Computed values

Compound; Space group; System; Method; Remark; Result
SnS2; P63/mmc; -; r²SCAN+rVV10 shifted to the HSE06 gap; -; "calculated onset above band gap 0.67 eV; onset of direct absorption at 10 per μm 3.86 eV; direct absorption at 589 nm 0.00 per μm; efficiency of an ideal solar cell 0.5 μm thick by direct absorption 4.6 %"
Y2MgAg4Al3; P-4m2; -; DFT-r2SCAN; -; calculated band gap 0.00 eV
Sc2PdGe2; P4/mbm; -; DFT-r2SCAN; metallic, and in good metals electrons carry most of the heat; "bulk over shear modulus 1.80; longitudinal sound speed 5.59 km/s; transverse sound speed 3.15 km/s; mean sound speed 3.51 km/s; Debye temperature 400 K; minimum lattice thermal conductivity 0.97 W/(m K)"
AgAu6Sn; Amm2; -; DFT-r2SCAN; -; "permittivity at 633 nm (ε1) -17; permittivity at 633 nm (ε2) 10"
SrYMnS4; P-1; -; DFT-r2SCAN; -; "elastic constant (C45) -1.6 GPa; elastic constant (C46) 7.8 GPa; elastic constant (C56) -2.1 GPa"
BaTa2Se6; P-31m; -; DFT-PBEsol; -; formation energy -0.91 eV/atom
ZnIn3; R-3m; -; DFT-r2SCAN; -; "mean Bader basin volume (Zn) 19.0 Å³; mean Bader basin volume (In) 25.4 Å³"
TiAu2Zn; P4/mmm; -; DFT-r2SCAN; -; "log moment slope with log volume 0.86; hydrostatic bulk modulus 141 GPa"
TiAuZnSn; Pmmm; -; vdW-DF; -; formation energy -0.21 eV/atom
Sn3S2Se4; P3m1; +0.5% uniaxial strain along [0001]; r²SCAN+D3(BJ); -; lowest optical phonon at the zone centre (negative if imaginary) 18.95 cm⁻¹
GeSi3; P-4m2; -; DFT-r2SCAN; -; volume 20.7 Å³/atom
BaIn4Sn2; P42/mnm; -; DFT-r2SCAN; -; "width of hyperbolic range 0.00 eV; mean interband ε2 from 800 to 2500 nm 69"
Rh4Ir5; I4/mmm; -; DFT-r2SCAN; -; "states at Fermi level with spin-orbit coupling 0.93 per eV per atom; cohesive energy with spin-orbit coupling 5.93 eV/atom"
WMoNi2; Pm; -; DFT-r2SCAN; -; formation energy 0.03 eV/atom
HgZn2PuO6; P1; -; DFT-r2SCAN; -; magnetic moment 0.20 μB/atom
HfNbMn; Imma; -; DFT-r2SCAN; -; "elastic constant (C44) 69.6 GPa; elastic constant (C55) 48.9 GPa; elastic constant (C66) 67.2 GPa"
HfSi3C4; P-43m; Imm2 order with 50% unlike pairs; GFN1-xTB (tight binding); -; bulk modulus 174 GPa
rutile germanium dioxide; -; aluminum-for-germanium substitution; r²SCAN with HSE06 band edges; further charges may be stable; "zero phonon line (electron capture at charge 0) 3.05 eV; relaxation energy (electron capture at charge 0) 1.03 eV; mean phonon energy (electron capture at charge 0) 67 meV; lower bound on the Huang Rhys factor (electron capture at charge 0) 15.3; classical barrier to nonradiative capture (electron capture at charge 0) 0.99 eV; emission peak if radiative (electron capture at charge 0) 2.02 eV"
Nb2Mo3Si; Cmmm; -; DFT-HSE06; -; volume 15.6 Å³/atom
SrPdO3; P6_3/mmc; -; optB86b-vdW; doubtful: it includes the strain energy of another functional's geometry; formation energy -1.62 eV/atom
EuHg (111); Pm-3m; terminated by a half-occupied layer of Hg, with Eu beneath; DFT-r2SCAN; -; tensile surface stress averaged over directions 0.6 N/m
NbWTiC3; Cm; -; DFT-PBEsol; -; lowest optical phonon at the zone centre (negative if imaginary) 138.3 cm⁻¹
Co2AgAl3; P4/mmm; -; DFT-r2SCAN; -; "density of states within about 0.4 eV of the Fermi level 0.433 states/eV per atom; shear modulus (Hill average) 71.32 GPa; Young's modulus (Hill average) 184.4 GPa; elastic constant C11 283.1 GPa; elastic constant C12 75.50 GPa; elastic constant C13 125.3 GPa"
Li6CrH8; Fm-3m; -; DFT-r2SCAN; -; "nearest neighbours (Cr–H) 1.82 Å; nearest neighbours (Li–H) 2.02 Å"